Formula	Space group	Method	Remark	Result
TaNiTe5	Cmcm	HSE06 with spin–orbit coupling	-	undoped c-axis Seebeck coefficient at 300 K -9 μV/K; undoped c-axis Seebeck coefficient at 600 K -20 μV/K; undoped c-axis Seebeck coefficient at 900 K -32 μV/K
YSc3S6	P21/m	r2SCAN with spin–orbit coupling	The undoped crystal's own electrons and holes change the coefficient by 10 μV/K or more up to 10¹⁸ per cm³ at 900 K, and the second set's often at heavier doping and lower temperature too. Those values hang on the gap, and on giving electrons and holes the same relaxation time. r2SCAN usually makes a gap too narrow. HSE06 gives these bands a gap of 1.55 eV	intrinsic S(600 K) along the σ_max axis 656 μV/K; intrinsic S(900 K) along the σ_max axis 443 μV/K; zero-doping Seebeck coefficient at 600 K in the second most conductive principal direction -469 μV/K; zero-doping Seebeck coefficient at 900 K in the second most conductive principal direction -324 μV/K; undoped Seebeck coefficient along the third-best conducting direction at 900 K 106 μV/K
GaAlSb2	P-4m2	HSE06 with spin–orbit coupling	-	thermopower S (undoped, a direction, 600 K) -316 μV/K; thermopower S (undoped, a direction, 900 K) -227 μV/K; undoped c-axis Seebeck coefficient at 600 K -299 μV/K; undoped c-axis Seebeck coefficient at 900 K -193 μV/K
gamma-ZrNiH3	-	r2SCAN with spin–orbit coupling	The undoped crystal's own electrons and holes change the coefficient by 10 μV/K or more up to 10²¹ per cm³ at 300 K, up to 10²¹ at 600 K and up to 10²¹ at 900 K, and the second set's often at heavier doping and lower temperature too. Those values hang on the overlap, and on giving electrons and holes the same relaxation time. r2SCAN can close a real gap	undoped c-axis Seebeck coefficient at 300 K 0 μV/K; undoped c-axis Seebeck coefficient at 600 K 1 μV/K; undoped c-axis Seebeck coefficient at 900 K 2 μV/K
LaPdP	P63/mmc	r2SCAN with spin–orbit coupling	The undoped crystal's own electrons and holes change the coefficient by 10 μV/K or more up to 10²⁰ per cm³ at 300 K, up to 10²¹ at 600 K and up to 10²¹ at 900 K, and the second set's often at heavier doping and lower temperature too. Those values, of which some even have their sign reversed, hang on the overlap, and on giving electrons and holes the same relaxation time. r2SCAN can close a real gap. HSE06 gives these bands no gap	intrinsic thermopower at 300 K -4 μV/K
hexagonal WO3	P63/mcm	r2SCAN with spin–orbit coupling	-	intrinsic thermopower at 900 K -536 μV/K
In2Sn2O7	Fd-3m	r2SCAN with spin–orbit coupling	The undoped crystal's own electrons and holes change the coefficient by 10 μV/K or more up to 10¹⁸ per cm³ at 900 K, and the second set's often at heavier doping and lower temperature too. Those values hang on the gap, and on giving electrons and holes the same relaxation time. r2SCAN usually makes a gap too narrow. HSE06 gives these bands a gap of 1.96 eV	intrinsic thermopower at 600 K -691 μV/K; intrinsic thermopower at 900 K -462 μV/K
Cd2TeS	R3m	HSE06 with spin–orbit coupling	-	intrinsic thermopower at 300 K -357 μV/K; intrinsic thermopower at 600 K -208 μV/K; intrinsic thermopower at 900 K -160 μV/K
La3MoN5	I4/mcm	HSE06 with spin–orbit coupling	-	intrinsic thermopower at 900 K 179 μV/K
SrGe2	P-3m1	r2SCAN with spin–orbit coupling	The undoped crystal's own electrons and holes change the coefficient by 10 μV/K or more up to 10²⁰ per cm³ at 300 K, up to 10²⁰ at 600 K and up to 10²⁰ at 900 K, and the second set's often at heavier doping and lower temperature too. Those values, of which some even have their sign reversed, hang on the overlap, and on giving electrons and holes the same relaxation time. r2SCAN can close a real gap. HSE06 gives these bands no gap	thermopower S (undoped, a direction, 300 K) -23 μV/K; thermopower S (undoped, a direction, 600 K) -39 μV/K; thermopower S (undoped, a direction, 900 K) -52 μV/K; undoped c-axis Seebeck coefficient at 300 K 7 μV/K; undoped c-axis Seebeck coefficient at 600 K 14 μV/K; undoped c-axis Seebeck coefficient at 900 K 21 μV/K
rock-salt YP	Fm-3m	r2SCAN with spin–orbit coupling	The undoped crystal's own electrons and holes change the coefficient by 10 μV/K or more up to 10²⁰ per cm³ at 300 K, up to 10²⁰ at 600 K and up to 10²¹ at 900 K, and the second set's often at heavier doping and lower temperature too. Those values, of which some even have their sign reversed, hang on the overlap, and on giving electrons and holes the same relaxation time. r2SCAN can close a real gap. HSE06 gives these bands no gap	intrinsic thermopower at 300 K -6 μV/K; intrinsic thermopower at 600 K -12 μV/K; intrinsic thermopower at 900 K -16 μV/K
AgInS2	R-3m	r2SCAN with spin–orbit coupling	The undoped crystal's own electrons and holes change the coefficient by 10 μV/K or more up to 10¹⁹ per cm³ at 600 K and up to 10²⁰ at 900 K, and the second set's often at heavier doping and lower temperature too. Those values, of which some even have their sign reversed, hang on the gap, and on giving electrons and holes the same relaxation time. r2SCAN usually makes a gap too narrow. HSE06 gives these bands a gap of 0.90 eV	intrinsic thermopower at 300 K -42 μV/K; intrinsic thermopower at 600 K -17 μV/K; intrinsic thermopower at 900 K -8 μV/K
CuGe2P3	Cc	HSE06 with spin–orbit coupling	-	intrinsic thermopower at 300 K -68 μV/K; intrinsic thermopower at 600 K -62 μV/K; intrinsic thermopower at 900 K -53 μV/K
In4GeSb2Te	I-42m	HSE06 with spin–orbit coupling	-	thermopower S (undoped, a direction, 300 K) -320 μV/K; thermopower S (undoped, a direction, 600 K) -166 μV/K; thermopower S (undoped, a direction, 900 K) -123 μV/K; undoped c-axis Seebeck coefficient at 300 K -312 μV/K; undoped c-axis Seebeck coefficient at 600 K -161 μV/K; undoped c-axis Seebeck coefficient at 900 K -116 μV/K
SrGaSbO	P63mc	HSE06 with spin–orbit coupling	-	intrinsic thermopower at 900 K -53 μV/K
BaCuSeF	P4/nmm	r2SCAN with spin–orbit coupling	-	intrinsic thermopower at 900 K -498 μV/K